Simulation summary

- NaTlNiCl6 (space group P-31c): r2SCAN+U+rVV10 volume of the conventional unit cell 428.0 Å³, number of formula units Z 2, volume per atom 23.78 Å³
- hollandite TiO2 (space group I4/m): r2SCAN+U volume of the conventional unit cell 309.4 Å³, number of atoms in the cell 24
- orthorhombic Cu2Ge2RhSi2Ti2 (space group Pnma): r²SCAN volume of the conventional unit cell 511.9 Å³, number of formula units Z 4, volume per atom 14.22 Å³
- tetragonal EuGeH2O4 (space group I-42d): r²SCAN volume of the conventional unit cell (Z = 4) 359.0 Å³